Zr2RhIr (Cmcm) was studied in DFT (r2SCAN), where its PDOS(EF) of zirconium 4d orbitals per eV per atom of Zr equals 0.32, its PDOS(EF) of rhodium 4d orbitals per eV per atom of Rh equals 0.23 and its PDOS(EF) of iridium 5d orbitals per eV per atom of Ir equals 0.20.
EuMgCdTl (F-43m) was studied in DFT (r2SCAN), where its PDOS(EF) of europium 5d orbitals per eV per atom of Eu equals 0.45, its PDOS(EF) of europium 4f orbitals per eV per atom of Eu equals 0.29, its PDOS(EF) of cadmium 4d orbitals per eV per atom of Cd equals 0.006, its PDOS(EF) of thallium 6s orbitals per eV per atom of Tl equals 0.028 and its PDOS(EF) of thallium 6p orbitals per eV per atom of Tl equals 0.41.
Cu₅AgZn₂ (Amm2) was studied in DFT (r2SCAN), where its PDOS(EF) of copper 3d orbitals per eV per atom of Cu equals 0.077, its PDOS(EF) of silver 4d orbitals per eV per atom of Ag equals 0.041 and its PDOS(EF) of zinc 3d orbitals per eV per atom of Zn equals 0.006.
YPd9Ag2 (P4/mmm) was studied in DFT (r2SCAN), where its PDOS(EF) of yttrium 4d orbitals per eV per atom of Y equals 0.19, its PDOS(EF) of palladium 4d orbitals per eV per atom of Pd equals 1.01 and its PDOS(EF) of silver 4d orbitals per eV per atom of Ag equals 0.062.